DFT results

trigonal Ti2WS2Se4 (space group P3m1) by r2SCAN+D3(BJ) => formation energy -1.04 eV/atom
tetragonal SrZnSbF (space group P4/nmm), p-type conduction by HSE06 + SOC => highest power factor over relaxation time (with a coefficient of at least 100 microvolt per K, 300 K) 5.8 ×10¹⁰ W/(m K² s)
triclinic Sr3Ga4O9 (space group P-1), (001) facet, GaO-terminated, with O beneath by r²SCAN => filled surface states above valence top 0.59 eV, tensile surface stress averaged over directions 0.5 N/m
high-temperature barium germanate by r²SCAN => density 5.02 g/cm³, energy above competing phases 15 meV/atom, cohesive energy 5.37 eV/atom; vs measured: BaGeO3 (hexagonal): density = 4.73 g/cm³
monoclinic Fe2P2O7 (ferrous pyrophosphate) (space group P21/c), at a temperature of 300 K by r2SCAN+U => lattice thermal conductivity within one 100 nm grain (a) 1.5 W/(m K), lattice thermal conductivity within one 100 nm grain (b) 1.7 W/(m K)
1T-zirconium ditelluride (space group P-3m1) by rev-vdW-DF2 => density of states within about 0.2 eV of the Fermi level 0.336 states/eV per atom, mean Fermi velocity 4.822 10⁵ m/s, shear modulus (Hill average) 22.25 GPa, Young's modulus (Hill average) 53.48 GPa, elastic constant C11 72.44 GPa, elastic constant C12 14.50 GPa
CaMn2As2 (space group I4/mmm) by r²SCAN => energy above hull 84 meV/atom, cohesive energy 3.69 eV/atom, density 4.87 g/cm³
triclinic BiMnVO5 (space group P-1) by r2SCAN+U => quadrupole coupling size (Mn) 18.0 MHz, highest NQR line (Mn) 5.34 MHz, field gradient Vzz (V) 1.00 ×10²¹ V/m², field gradient's asymmetry (V) 0.22, quadrupole coupling size (V) 1.25 MHz, highest NQR line (V) 0.267 MHz
AlN, Mg migration by the vacancy mechanism, wurtzite, on Al's site, paired with a vacancy of Al, charge -4 by HSE (remark: The guest and the vacancy have formal charges of one sign, so they may repel, and be kept together only by the definition; this method missed its lab check) => migration barrier (within the (0 0 1) plane) 2.39 eV
orthorhombic SnCl3Br (space group Pmn21), pressure: 4.5 GPa by revM11 => theoretical band gap 9.16 eV
V5Cr (space group Cmmm) by r²SCAN => mean Bader basin volume (V) 12.7 Å³, mean Bader basin volume (Cr) 14.6 Å³
rhombohedral Na8PbO6 (space group R-3) by r²SCAN => volume 13.2 Å³/atom
trigonal CaBiSbO6 (space group P-31c) by r²SCAN => highest phonon frequency 660 cm-1, highest longitudinal phonon frequency at gamma 660 cm-1, mean phonon frequency 357 cm-1, Debye temperature of the mean phonon frequency 685 K, widest phonon gap 76 cm-1, zero point energy 66.4 meV/atom
tetragonal NbRhNi2 (space group P4/mmm) by GGA-PBEsol => density of states within about 0.2 eV of the Fermi level 0.485 states/eV per atom, mean Fermi velocity 2.380 10⁵ m/s, shear modulus (Hill average) 121.2 GPa, Young's modulus (Hill average) 312.6 GPa, elastic constant C11 375.3 GPa, elastic constant C12 204.2 GPa
P63/m Ca5P3O12F(0001) with a P6/mmm TaB2(0001) overlayer by r2SCAN+rVV10 => shortest distance across 2.19 Å, interface dipole 2.01 eV
monoclinic Y2V4Al3C3 (space group C2/c) by r²SCAN => nearest neighbours (V–C) 2.01 Å, nearest neighbours (Y–C) 2.44 Å, nearest neighbours (Al–Al) 2.70 Å
monoclinic SrAuSbSe3 (space group P21/m) by r2SCAN+rVV10 => colour CIELAB (L*) 68, colour CIELAB (a*) -2, colour CIELAB (b*) -3, colour CIELAB (C*) 3
zinc metagermanate ilmenite by r²SCAN => electrons per atom (filled shells, O 2p) 5.1, band centre from the valence band top (filled shells, O 2p) -2.66 eV
orthorhombic In2Ga4AlP7 (space group Imm2), uniaxial [100] strain of -1% by r²SCAN => volume 21.7 Å³/atom
Co15Sn(CO3)16 (space group R-3) by r2SCAN+U => formation energy -1.50 eV/atom
monoclinic InGa2TeSe2 (space group Cm) by rev-vdW-DF2 (remark: doubtful: the gap is so narrow that the bands may be inverted) => hole mass (harmonic mean over directions) 0.113 m_e
glassy strontium-titanium-oxygen (20 at.% Sr, 20 at.% Ti and 60 at.% O), indium-for-strontium substitution, average over sites by HSE (remark: this method missed its lab check; a learned potential made the glass) => vertical level above valence band (charge 0 to +1) 1.95 eV, vertical level below conduction band (charge 0 to +1) 2.86 eV, vertical level above valence band (charge 0 to -1) 4.37 eV, vertical level below conduction band (charge 0 to -1) 0.43 eV, vertical level above valence band (charge -1 to 0) 1.48 eV, vertical level below conduction band (charge -1 to 0) 3.33 eV
α-alumina, carbon–calcium complex (C_Al–Ca_Al) by PBE0 (remark: the host may rearrange around C_Al–Ca_Al(+2)) => binding energy (positive if they attract) (C_Al(+1) + Ca_Al(+1) → C_Al–Ca_Al(+2)) 1.19 eV
rhombohedral Ga4BP5 (space group R3m) by r²SCAN => hole mass (harmonic mean over directions) 0.233 m_e